Computed values

At the r²SCAN level, NiAgCu12Ge2 (space group Imm2, No. 44) shows a unit cell volume of 390.1 Å³ and a number of formula units Z of 2.
At the r²SCAN level, SrCaAgF5 (space group P4/mmm, No. 123) shows a volume of the conventional unit cell (16 atoms) of 302.1 Å³.
At the r²SCAN+D3(BJ) level, Hf2S2SeTe (space group Pm, No. 6) shows a unit-cell volume of 151.5 Å³ and a number of atoms in the cell of 6.
According to r²SCAN, BaAuGe3 (space group I4mm, No. 107) has a cell volume V of 227.2 Å³ and a number of formula units Z of 2.
According to MACE-MPA-0 (machine-learned potential), YbBi2O4I (space group P4/mmm, No. 123) has a unit-cell volume (Z = 1) of 156.5 Å³ and a volume per atom of 19.56 Å³.
According to rev-vdW-DF2, HfSn2Se6 (space group P-3m1, No. 164) has a volume of the unit cell (Z = 1) of 233.2 Å³.
At the r²SCAN level, YScCr2B8 (space group Pmc21, No. 26) shows a unit cell volume of 226.1 Å³ and a number of atoms in the cell of 24.
According to r²SCAN, Cd3AlGa2Bi3Te3 (space group Cm, No. 8) has a cell volume V of 806.3 Å³ and a number of formula units Z of 2.
According to PBEsol, ZrPt2In (space group P42/mmc, No. 131) has a conventional cell volume (Z = 4) of 288.5 Å³.
According to MACE-MPA-0 (machine-learned potential), LiCd (space group R-3m, No. 166) has a conventional cell volume (hexagonal axes) of 118.2 Å³, a number of formula units Z of 3 and a volume per atom of 19.71 Å³.
At the PBE level, HfSiN2 (space group P4/mmm, No. 123) shows a unit cell volume of 44.83 Å³ and a number of formula units Z of 1.
At the rev-vdW-DF2 level, HfSSe (space group P21/m, No. 11) shows a unit-cell volume of 282.3 Å³, a number of atoms in the cell of 12 and a volume per atom of 23.52 Å³.
At the r²SCAN+rVV10 level, CuPt3CrS5 (space group P1, No. 1) shows a unit cell volume of 1405 Å³, a number of formula units Z of 8 and a volume per atom of 17.56 Å³.
According to LDA, RbLiWO4 (space group I-4, No. 82) has a cell volume V (Z = 2) of 239.6 Å³ and a volume per atom of 17.11 Å³.
According to r²SCAN+rVV10, RbNa3S2 (space group C2/m) has a conventional cell volume of 875.9 Å³ and a number of formula units Z of 6.
At the r²SCAN level, Sc2MoN (space group P4/mmm, No. 123) shows a unit cell volume of 242.2 Å³ and a number of formula units Z of 4.
At the PBE+D3(BJ) level, NbMoS4 (space group P-6m2, No. 187) shows a cell volume (Z = 1) of 107.6 Å³.
At the PET-OMAD-S+D3(BJ) (machine-learned potential) level, cadmium(II) telluride (space group R-3m, No. 166) shows a volume of the conventional unit cell (hexagonal axes) of 348.3 Å³ and a number of formula units Z of 6.
According to HSE06+D3(BJ), Ti2SiPTe2 (space group P-4m2) has a volume of the conventional unit cell of 109.7 Å³ and a number of formula units Z of 1.
According to PBEsol, IrGe (space group P213) has a unit cell volume (Z = 4) of 115.4 Å³.
According to r²SCAN, Nb3VZn2C2 (space group P3m1, No. 156) has a unit cell volume (8 atoms) of 111.2 Å³.
According to r²SCAN+D4, BiMoO4Cl (space group Pca21, No. 29) has a cell volume (Z = 4) of 447.7 Å³ and a volume per atom of 15.99 Å³.
At the r²SCAN level, Ca6La6O3(BO3)7F3 (space group P-6, No. 174) shows a unit cell volume of 579.6 Å³, a number of formula units Z of 1 and a volume per atom of 12.60 Å³.
At the r²SCAN+D3(BJ)-ATM+SOC level, Y2Ag2MgGa2 (space group C2/m, No. 12) shows a unit cell volume (Z = 2) of 292.3 Å³.
At the AM05 level, ScInN2 (space group R-3m, No. 166) shows a unit cell volume (hexagonal axes) of 284.7 Å³ and a number of formula units Z of 6.
At the r²SCAN+U+rVV10 level, VOF (space group Pmn21) shows a volume of the conventional unit cell (Z = 2) of 65.28 Å³.
At the HISS+SOC level, Zn2SnTe4 (space group P-42m, No. 111) shows a volume of the unit cell (Z = 1) of 223.2 Å³.
According to r²SCAN+rVV10, lutetium(III) sulfide (space group Pbcn, No. 60) has a volume of the conventional unit cell (20 atoms) of 451.8 Å³.
At the r²SCAN+rVV10 level, chalcopyrite AgGaS2 (space group I-42d) shows a volume of the conventional unit cell (16 atoms) of 339.4 Å³ and a volume per atom of 21.21 Å³.
At the r²SCAN level, actinium tribromide (space group P63/m, No. 176) shows a cell volume V (Z = 2) of 273.7 Å³.
According to MACE-MPA-0 (machine-learned potential), TiNi4Sn3 (space group I4/mmm) has a unit cell volume (16 atoms) of 245.6 Å³.
According to r²SCAN+rVV10, PbH6C2P2O6 (space group P63) has a volume of the conventional unit cell of 430.4 Å³, a number of formula units Z of 2 and a volume per atom of 12.66 Å³.